compound  symmetry  method  remark  result
amorphous Hf69Al26Si5 oxynitride with 30% N  -  r2SCAN with HSE06's shift  a learned potential made the glass  calculated Tauc gap 4.078 eV; refractive index at 633 nm 2.177
C₆H₁₄O₂S₂  P-1, triclinic  HSE06  -  calculated least direct gap 5.73 eV; calculated band gap with spin-orbit coupling 5.63 eV